Simulation summary

[the study of doping limits (r2SCAN+rVV10, against HSE06's band edges)] Zr4Ni4SnGe3 (space group P-43m): p-type doping limit above the valence-band top = -0.35 eV, n-type doping limit below the conduction-band bottom = -0.96 eV
[the study of doping limits (r2SCAN, against HSE06's band edges)] stannite-type copper magnesium tin selenide: p-type doping limit above the valence-band top = 0.21 eV, n-type doping limit below the conduction-band bottom = 0.25 eV
[the study of doping limits (r2SCAN+rVV10, against HSE06's band edges)] monoclinic Zn₃InAl₅Se₁₂ (space group C2): p-type doping limit above the valence-band top = 1.09 eV, n-type doping limit below the conduction-band bottom = 0.92 eV, lower doping limit = 0.92 eV
[the study of doping limits (r2SCAN, against HSE06's band edges)] monoclinic bismuth(III) arsenate (BiAsO₄) (space group C2/c): p-type doping limit above the valence-band top = 1.63 eV, n-type doping limit below the conduction-band bottom = 1.09 eV